r²SCANh run on rhombohedral Ca6La6ScAl12Hf6SbO48 [R-3, rhombohedral] finished: volume of the unit cell (hexagonal axes) = 3034 Å³, number of formula units Z = 3
GGA-PBEsol run on KHf3O2 [Immm] finished: cell volume V (Z = 4) = 408.2 Å³
GGA-PBEsol run on CuPt-ordered InGaP2 [R3m] finished: unit-cell volume (hexagonal axes) = 272.5 Å³, number of formula units Z = 3
GFN1-xTB (tight binding) run on wurtzite SiGe [P63mc] finished: unit-cell volume (4 atoms) = 92.62 Å³
MACE-MPA-0 (machine-learned potential) run on hexagonal In3VNi2Se6 [P-62m, hexagonal] finished: unit cell volume (12 atoms) = 267.2 Å³
r²SCAN+rVV10 run on tetragonal Sc3TiMnP5 [P4/nmm, tetragonal] finished: unit cell volume = 384.4 Å³, number of atoms in the cell = 20
r²SCAN+U+rVV10 run on orthorhombic ScVO3 [Ibca, orthorhombic] finished: cell volume V = 884.8 Å³, number of atoms in the cell = 80
r²SCAN run on orthorhombic La4NiAu3 [Pmm2, orthorhombic] finished: unit-cell volume = 213.0 Å³, number of formula units Z = 1
r²SCAN+rVV10 run on C10H16Cl4CoN6O2 [C2/c] finished: conventional cell volume = 1626 Å³, number of formula units Z = 4, volume per atom = 10.42 Å³
r²SCAN run on Hf3MoAl2 [P-3m1] finished: cell volume = 110.8 Å³, number of formula units Z = 1
r²SCAN run on hexagonal BaSn3 [P63/mmc, hexagonal] finished: cell volume V = 259.8 Å³, number of atoms in the cell = 8
PET-OMat-S (machine-learned potential) run on TaSbS8 [P422] finished: conventional cell volume (10 atoms) = 217.0 Å³
r²SCAN run on tetragonal ZrNbGe [I4/mmm, tetragonal] finished: unit-cell volume (Z = 4) = 223.4 Å³
r²SCAN run on Ti3Cu2In2 [Cmmm] finished: unit cell volume = 234.6 Å³, number of formula units Z = 2, volume per atom = 16.76 Å³
GGA-PBE run on orthorhombic La4BiSb [Cmmm, orthorhombic] finished: unit cell volume (24 atoms) = 809.1 Å³
r²SCAN run on orthorhombic Ti4Mn3Pt [Pmmm, orthorhombic] finished: cell volume (8 atoms) = 110.7 Å³
MACE-MPA-0 (machine-learned potential) run on BaAu2SnTe4 [I222] finished: unit cell volume (Z = 2) = 586.6 Å³, volume per atom = 36.66 Å³
Stillinger-Weber (force field) run on orthorhombic Cd3HgS3Se [Amm2, orthorhombic] finished: unit cell volume = 409.3 Å³, number of formula units Z = 2
HSE run on triclinic WAs14O24 [P1, triclinic] finished: cell volume V (Z = 1) = 758.2 Å³
r²SCAN+U run on tetragonal Ba3MnAsF5 [P4/nmm, tetragonal] finished: unit cell volume = 416.8 Å³, number of atoms in the cell = 20
GGA-PBEsol run on rhombohedral V3Fe5 [R32, rhombohedral] (remark: doubtful) finished: unit cell volume (hexagonal axes, Z = 3) = 270.5 Å³
PET-OMAD-S (machine-learned potential) run on tetragonal NaTlCl4 [I41/a, tetragonal] finished: volume of the unit cell (Z = 4) = 631.0 Å³, volume per atom = 26.29 Å³
MACE-MPA-0 (machine-learned potential) run on Ba3Sc2ZrO9 [P-3m1] finished: unit cell volume (Z = 1) = 225.9 Å³, volume per atom = 15.06 Å³
GGA-PBEsol run on monoclinic ScGaAl2N4 [Pm, monoclinic] finished: unit cell volume = 92.63 Å³, number of formula units Z = 1
r²SCAN+rVV10 run on Li [Fm-3m] finished: unit-cell volume = 81.61 Å³, number of atoms in the cell = 4
r²SCAN run on orthorhombic Y2Ag5Al5 [Pmmm, orthorhombic] finished: cell volume = 225.7 Å³, number of formula units Z = 1
LDA run on orthorhombic ordered Si0.5Sn0.5 [Pmma, orthorhombic] finished: conventional cell volume = 83.41 Å³, number of atoms in the cell = 4, volume per atom = 20.85 Å³
rVV10 run on monoclinic Ti2VSn2S10 [C2/m, monoclinic] finished: volume of the unit cell (30 atoms) = 631.7 Å³, volume per atom = 21.06 Å³
r²SCAN run on tetragonal Cr3Ru2HgGe [P4/nmm, tetragonal] finished: unit cell volume (Z = 2) = 209.2 Å³
GGA-PBEsol run on tetragonal CrVHfN3 [I4mm, tetragonal] (remark: doubtful) finished: unit cell volume (Z = 2) = 116.4 Å³
SOGGA11 run on monoclinic Ca3In2As4 [C2/m, monoclinic] finished: cell volume (18 atoms) = 535.5 Å³
GGA-PBEsol run on orthorhombic ZrTi2Ag3Zn3In3 [Cmm2, orthorhombic] finished: cell volume V (Z = 2) = 416.8 Å³